Calculated properties

Ba₇In₂Se₆F₈ (C2/m) by r2SCAN meta-GGA -> highest longitudinal-optic (LO) polar mode frequency 315 cm⁻¹
Cs₄B₉S₉ (P-1) by r2SCAN meta-GGA -> highest longitudinal-optic (LO) polar mode frequency 1014 cm⁻¹